Calculated properties

Task: estimate the DFT-r2SCAN result for Mg3Rh4As (I4/mmm).
Answer: product of resistivity and electron mean free path along the least favourable axis 24.8 ×10⁻¹⁶ Ω m²

Task: estimate the DFT-r2SCAN result for AlSnO3 (P-31m).
Answer: me* (∥ ab) 0.48 m_e and me* along c 0.26 m_e

Task: estimate the DFT-r2SCAN result for NdYCu2O4 (P-3m1).
Answer: nearest-neighbour Cu–O distance 1.80 Å, nearest-neighbour Y–O distance 2.32 Å and nearest-neighbour Nd–O distance 2.37 Å

Task: estimate the DFT-PBEsol result for V3C2N (Immm, no. 71) (+1.5% biaxial strain in (001), no Poisson relaxation).
Answer: softest optical mode frequency at q = 0 (negative if unstable) 64.36 cm⁻¹

Task: estimate the DFT-r2SCAN result for CaPd2F11 (I4/mcm, no. 140).
Answer: Pugh's ratio B/G 2.27, longitudinal elastic wave velocity (vl) 4.91 km s⁻¹, transverse elastic wave velocity vt 2.59 km s⁻¹, average speed of sound 2.89 km s⁻¹, Debye characteristic temperature 357 K and theoretical minimum κL 0.97 W m⁻¹ K⁻¹

Q: What does DFT-r2SCAN give for CuAlCr2Rh2S8 (Imm2, no. 44)?
A: The volume is 17.3 Å3/atom.

Task: estimate the DFT-r2SCAN result for Cr3Zr on an a-Al2O3 substrate (remark: a learned potential made the glass).
Answer: workfunction of the detached gate metal 3.446 eV and unrelaxed interfacial separation energy per unit area 3.035 J/m2

Task: estimate the r2SCAN and r2SCAN+rVV10 result for HIO3 (P212121).
Answer: highest LO frequency of the IR-active modes 3182 cm⁻¹